First-principles data

Ba6BiSe4 in Cmcm, (001) surface, ending in half a plane of BaBi over Ba | r²SCAN+rVV10 | scalar surface stress ½ Tr f (positive if tensile) 0.0 N/m
SrNiGe3 in I4mm | PBEsol | bulk resistivity × MFP, basal plane 14.00 10⁻¹⁶ Ω m² | (ρλ)_c 20.32 10⁻¹⁶ Ω m² | νH 0.274 | longitudinal acoustic velocity (polycrystalline average) 4.728 km/s | aggregate shear-wave velocity VS 2.637 km/s | θD from elastic constants 330.1 K
Sc-Pd-Ni-Zn compound Sc4Pd2NiZn in R-3m, neutral Sc on the Zn site, calculated in a cell of 32 atoms | r²SCAN+rVV10 | average DOS within approximately ±0.4 eV of the Fermi level 0.758 states/eV per atom
ZnAl2Se3S in P1 | r2SCAN | mean Zn Bader volume 14.3 Å^3 | mean Al Bader volume 6.0 Å^3 | mean Se Bader volume 35.1 Å^3 | mean S Bader volume 31.9 Å^3
CuGa2AsS2 in I-4m2 | r2SCAN | max. thickness-shear k² 0.0 % | largest thin-film piezoelectric coefficient e31,f 0.08 C/m² | maximum harvesting FOM (e31,f)²/(ε_0ε_r) 0.1 GPa
largely disordered La3Ru on an a-HfO2 substrate, interfacial oxygen 4.5 nm⁻² | r²SCAN with HSE06 band edges (remark: a learned potential made the glass; doubtful) | ΦBp 4.706 eV
non-crystalline O71.43Ta28.57, Bi-on-Ta substitution, mean of the individual site values | HSE06 (remark: this method missed its lab check; a learned potential made the glass; only 3 of 6 sites gave a value) | vertical trap level above the valence band edge for q = +1 → 0 3.52 eV | vertical transition level (+1 → 0), depth below the conduction band minimum 1.38 eV | vertical trap level above the valence band edge for q = 0 → +1 0.17 eV | vertical transition level (0 → +1), depth below the conduction band minimum 4.76 eV | vertical trap level above the valence band edge for q = -3 → -2 3.30 eV | vertical transition level (-3 → -2), depth below the conduction band minimum 1.54 eV
Ba2YBiO6 (barium yttrium bismuth oxide) in C2/m | r2SCAN | Fröhlich polaron constant α of conduction electrons 2.19 | binding energy of the electron polaron 119 meV | polaron effective mass m*p (electron) 0.78 m₀ | mean longitudinal optical phonon energy 53 meV
Hf2MoSi2 (hafnium molybdenum silicide) in P4/mbm | the RPA on the volume (on r²SCAN's orbitals) | RPA atomic volume 16.54 Å^3/atom
Nb-Pd compound NbPd4 in I4/m | HSE06 (remark: doubtful: it includes the strain energy of another functional's geometry) | enthalpy of formation -0.47 eV atom⁻¹
SrFe4Ge6 (strontium iron germanide) in I-42m | r2SCAN | V/N 16.3 Å^3/atom
LiTbSe2 in R-3m, (10-17) surface, ending in half a plane of Li over Se | r2SCAN | vertical relaxation of surface lithium (negative towards the centre of the slab) -0.44 Å
tetragonal dibarium magnesium disilicate, (001) surface, terminated by 2 Ba over 2 O, from the bulk band edges | HSE06 | E_vac − E_CBM -2.23 eV
CsInNpSe3 in P21/m | r²SCAN+rVV10 | site-projected magnetic moment of Np 3.50 Bohr magnetons
LiScC (lithium scandium carbide) in F-43m, +2% [111] uniaxial strain | PBEsol (remark: doubtful) | mean electronic dielectric constant ε∞ 11.51 | directionally averaged long-wavelength refractive index 3.393
Tm(OH)2Cl in P2_1/m, (10-1) surface, terminated by Cl (out of OCl) over Tm, O (out of OCl) and H | r²SCAN+rVV10 | vertical relaxation of surface chlorine (negative towards the centre of the slab) -0.04 Å
Cs3K3GeI8 in R-3m | r²SCAN+rVV10 | occupation n_4p per Ge atom 1.8 | occupation n_5p per I atom 5.6 | barycentre of the filled part of the I 5p band referenced to the valence band edge Ev -1.09 eV
ordered HfTe1.5Se0.5 in Cm | MS1 | calculated E_gap 0.00 eV
PbFCl-type NdSF, F self-interstitial, defect formation energy minimized over growth conditions | r²SCAN with HSE06 band edges | formation energy for EF in the middle of the band gap 2.24 eV
Mg-Pd-Sn compound Mg2Pd9Sn in P4/mmm | HSE06 | calculated E_gap 0.00 eV
Ca-Pt-Zn compound Ca2Pt3Zn in R-3m | PBEsol+SOC | total e–ph coupling constant 0.19 | relative contribution of the three lowest phonon branches to λ 32 % | Tc 0.00 K | Tc^aniso 0.00 K | γ (with electron-phonon mass enhancement) 5.2 mJ/(K² mol of formula units) | spin-summed density of states at the Fermi energy 0.31 per eV per atom
ZrW2(110) covered by tetragonal MoO2(100) | r²SCAN+rVV10 | work of interfacial separation 3.39 J m⁻² | closest atomic contact across the interface 1.97 Å | contact potential difference V_CPD 2.60 eV
barium cobalt arsenate in R-3 | r²SCAN+U shifted to the HSE06 gap | threshold energy for direct absorption of 1 per micrometer 4.21 eV | calculated absorption onset energy minus bandgap 0.42 eV | threshold energy for direct absorption of 10 per micrometer 5.70 eV | direct absorption coefficient at 589 nm 0.00 per μm | ideal solar conversion efficiency of a 0.5 micron thick PV cell without phonon-assisted absorption 0.0 %
LaCoGe2Si in Fmm2 | r2SCAN | θD from elastic constants 389.6 K